First-principles data

Compound & Symmetry & Functional & Remark & Result \\
\hline
YNiSi$_3$ & Cmmm, orthorhombic & r2SCAN & - & conventional cell volume (Z = 4) 325.0 Å³ \\
Ge$_2$TeSe & R3m, rhombohedral & r²SCAN+rVV10 & - & conventional cell volume (hexagonal axes) 312.5 Å³; number of atoms in the cell 12 \\
TiAl$_2$ & I4/mmm, tetragonal & PBEsol & - & conventional cell volume (Z = 2) 95.28 Å³; volume per atom 15.88 Å³ \\
Ga$_3$PAsSb & P3m1, trigonal & PBEsol & - & conventional cell volume (Z = 1) 141.9 Å³ \\
(NO$_2$)$_8$NbSb$_7$F$_{48}$ & Immm, orthorhombic & optB86b-vdW & - & conventional cell volume 2198 Å³; number of atoms in the cell 160 \\
orthorhombic YMn6Al6 & Immm, no. 71 & PBE & - & conventional cell volume (Z = 2) 378.6 Å³; volume per atom 14.56 Å³ \\
WRu$_2$Al & Fm$\bar{3}$m, cubic & PBEsol & - & conventional cell volume 223.4 Å³; number of formula units Z 4 \\
LaSeO$_3$Cl & P2$_1$/m, monoclinic & HSE06 & - & conventional cell volume 282.9 Å³; number of formula units Z 2 \\
CdCl2-type cobaltous chloride & - & r²SCAN+U+rVV10 & - & conventional cell volume (hexagonal axes) 187.9 Å³; number of atoms in the cell 9 \\
Ga$_5$Al$_3$N$_7$P & P3m1, trigonal & PBEsol & - & conventional cell volume (16 atoms) 192.0 Å³; volume per atom 12.00 Å³ \\
ZrRhAs & F$\bar{4}$3m, cubic & LDA & - & conventional cell volume 215.4 Å³; number of formula units Z 4 \\
RuIrO5 & P4/nmm & r²SCAN+rVV10 & - & conventional cell volume (14 atoms) 181.7 Å³ \\
TiGe$_2$O$_6$ & C2/c, monoclinic & r2SCAN & - & conventional cell volume (Z = 4) 463.0 Å³ \\
DyAlCO & P6$_3$mc, hexagonal & r2SCAN & - & conventional cell volume (Z = 2) 106.9 Å³ \\
WHfTiS$_6$ & P312, trigonal & LDA & doubtful & conventional cell volume 166.2 Å³; number of atoms in the cell 9; volume per atom 18.47 Å³ \\
half-Heusler ZrNiBi & - & r2SCAN & - & conventional cell volume (Z = 4) 243.0 Å³; volume per atom 20.25 Å³ \\